First-principles data

DFT (r2SCAN) predicts that LaTeF (P63/mmc) has a volume of 24.3 Å³ per atom.

HSE12s gives Mg2Cu3Si-type Mn2Co3Ge a volume of 14.8 Å³ per atom.